Calculated properties

| formula | symmetry | theory | formation energy [eV/atom] |
|---|---|---|---|
| Mg2CuGa | P21/m | r²SCAN | -0.15 |
| TiW₂Si₃O₁₄ | C2, monoclinic | r²SCAN | -2.71 |